Calculated properties

RbBeSb [P-6m2] by GGA-PBEsol → unit-cell volume 86.28 Å³, number of atoms in the cell 3